Simulation summary

[HSE06] CdAl4Sb4S [R3m]: enthalpy of formation = -0.39 eV/atom